Computed values

According to r²SCAN+U+rVV10 and HSE06, triclinic C6H12MnO14P2 in P-1 has a band center of the strongest IR absorption of 2905 cm-1, a band strength A of the most intense IR absorption of 7456 km/mol, a sum of IR intensities of 30412 km/mol and a highest polar LO phonon frequency of 3646 cm-1.
According to DFT-r2SCAN, orthorhombic LiNdGeO4 in Pbcn has a band center of the strongest IR absorption of 733 cm-1, a band strength A of the most intense IR absorption of 664 km/mol, a sum of IR intensities of 4731 km/mol and a highest polar LO phonon frequency of 836 cm-1.
According to DFT-r2SCAN, tetragonal LaAg2BiO2Se2 in P4mm has a band center of the strongest IR absorption of 247 cm-1, a band strength A of the most intense IR absorption of 3275 km/mol, a sum of IR intensities of 6710 km/mol and a highest polar LO phonon frequency of 499 cm-1.
At the DFT-r2SCAN level, K2S3O6 in Pnma shows a band center of the strongest IR absorption of 1228 cm-1, a band strength A of the most intense IR absorption of 831 km/mol, a sum of IR intensities of 3959 km/mol and a highest polar LO phonon frequency of 1271 cm-1.
At the DFT-r2SCAN level, trigonal LiMgAlH6 (lithium magnesium aluminum hydride) in P321 shows a band center of the strongest IR absorption of 736 cm-1, a band strength A of the most intense IR absorption of 2998 km/mol, a sum of IR intensities of 16306 km/mol and a highest polar LO phonon frequency of 1708 cm-1.
According to DFT-r2SCAN, monoclinic Ba2V2O7 (barium vanadium oxide) in C2/m has a band center of the strongest IR absorption of 747 cm-1, a band strength A of the most intense IR absorption of 3117 km/mol, a sum of IR intensities of 9717 km/mol and a highest polar LO phonon frequency of 951 cm-1.
At the r²SCAN+rVV10 and r²SCAN level, orthorhombic BaAu2SnSe4 (barium gold tin selenide) in C2221 shows a band center of the strongest IR absorption of 218 cm-1, a band strength A of the most intense IR absorption of 281 km/mol, a sum of IR intensities of 866 km/mol and a highest polar LO phonon frequency of 236 cm-1.
At the r²SCAN+U and HSE06 level, tetragonal CrSnGeO6 in P42nm shows a band center of the strongest IR absorption of 457 cm-1, a band strength A of the most intense IR absorption of 3250 km/mol, a sum of IR intensities of 11349 km/mol and a highest polar LO phonon frequency of 810 cm-1.